First-principles data

Within DFT-r2SCAN, VFeCoBe [F-43m, #216] is found to have a shear modulus of elasticity of 156 GPa and a Young's modulus of 386 GPa.

Within DFT-PBEsol, AlNbCN [P3m1] is found to have a density of states within about 0.2 eV of the Fermi energy of 0.631 states/eV per atom, an average electron speed at the Fermi level of 2.316 10⁵ m/s, an isotropically averaged Drude plasma energy of 3.147 eV, a Drude ħω_p (ab-plane component) of 3.351 eV, a c-axis unscreened plasma energy of 2.693 eV and a (ρλ)_avg over directions of 12.93 10⁻¹⁶ Ω m².

LiAgO2 [P21/m, #11] was studied in r2SCAN+rVV10, where its density ρ equals 5.26 g/cc, its energy relative to competing phases equals 81 meV/atom and its cohesion energy equals 3.47 eV per atom.

Within DFT-r2SCAN, Cs5Fe2P4 [C2, #5] is found to have an E_f of -0.39 eV per atom.

Within linear response in r2SCAN, Zr3CdAl [Cmmm] is found to have a total EPC strength of 0.79.

A neutral O interstitial in TaNbC [P3m1] (27-atom cell, from the pure elements) was studied in DFT-PBEsol, where its formation enthalpy equals -2.97 eV.

GeSbTe [P3m1] was studied in r2SCAN+D4, where its E_f equals -0.02 eV per atom.

MgCN2 (magnesium cyanamide) [R-3m, #166] was studied in DFT-PBEsol (remark: without LO-TO splitting), where its highest-frequency Γ mode without LO–TO splitting equals 2146 1/cm.

LuSn2NbO6 [I4/m, #87] was studied in DFT-r2SCAN, where its density ρ equals 7.28 g/cc and its cohesion energy equals 5.77 eV per atom.

Within PET-OMAD-S (machine-learned potential), a (10-10)-oriented surface of wurtzite gallium phosphide (13.4 Å slab) is found to have a specific surface energy of 0.76 J/m^2. Experimentally, GaP (zinc-blende, F-43m) has a surface energy of 1.9 J/m² ((110) face).

NbW3Mo2 [Amm2, #38] (uniaxial [010] strain of +2.25%, laterally clamped) was studied in PET-MAD-S 1.6 (machine-learned potential), where its strain-induced change in total energy equals 8.135 meV/atom and its uniaxial stress (tension positive) equals 7.098 GPa.

MoP [P-6m2] was studied in DFT-PBEsol, where its electrical resistivity at 300 K equals 10.2 μΩ-cm.

Within DFT-r2SCAN, RbKGdTaO5 [P4/nmm] is found to have a volume per atom of 16.6 Å³/atom.

Within rev-vdW-DF2, a two-dimensional crystal of VTe2 (vanadium ditelluride) (2L, θ = 180°, Te atop V) is found to have a highest spin moment of any atom of 0.930 μB.

GdFe2Ge2 [I4/mmm, #139] was studied in r2SCAN+rVV10, where its volume per atom equals 16.7 Å³/atom.

HgMg3S3Se [P3m1] was studied in PET-OMat-S (machine-learned potential), where its Hill-averaged shear modulus G_H equals 17.54 GPa, its isotropic Young's modulus in the Voigt–Reuss–Hill (VRH) scheme equals 47.18 GPa, its elastic modulus C11 equals 76.03 GPa, its elastic modulus C12 equals 42.63 GPa, its elastic modulus C13 equals 35.51 GPa and its elastic modulus C33 equals 77.94 GPa.

rock-salt zirconium carbide [Fm-3m, #225] (uniaxial strain ε = +1.5% along [110]) was studied in DFT-PBEsol, where its electrical resistivity at 300 K equals 16.7 μΩ-cm. Experimentally, unstrained ZrC (fcc, Fm-3m) has a resistivity of 63.4 μΩ cm.

A sheet of 2H-WS2 [P63/mmc] (5 layers) was studied in r2SCAN+rVV10, where its cleaving energy equals 0.40 J/m^2.

Within r2SCAN+rVV10, BiSbIBr [C2/m, #12] is found to have a density ρ of 6.23 g/cc, an energy relative to competing phases of 25 meV/atom and a cohesion energy of 2.49 eV per atom.

Within the learned potential PET-MAD, at its own relaxed structure and not DFT's, Th6Al11 [P-62m, #189] is found to have a volume from machine-learning force field relaxation without DFT refinement of 24.02 Å³/atom, a formation energy ΔE_f predicted by a machine-learned interatomic potential (MLIP) for its own relaxed structure of -0.392 eV per atom and a MLIP hull distance at the MLIP-optimized geometry of 58 meV/atom.

Mg(BrO3)2 [P21] was studied in DFT-r2SCAN, where its density ρ equals 3.56 g/cc, its energy relative to competing phases equals 132 meV/atom and its cohesion energy equals 2.92 eV per atom.

Within r2SCAN+rVV10, GaTeCl [Pnnm] is found to have a minimum optical phonon frequency at q = 0 of 23 1/cm, a wavenumber of the highest vibrational mode at the Brillouin zone center with TO–LO splitting of 380 1/cm and a smallest principal static dielectric constant of 5.46.

Within DFT-PBE, ordered AgBr0.5Cl0.5 [P4/mmm, #123] is found to have an ε_s of 20.4.

Na2GeRuO6 [P1] was studied in DFT-r2SCAN, where its volume per atom equals 11.8 Å³/atom.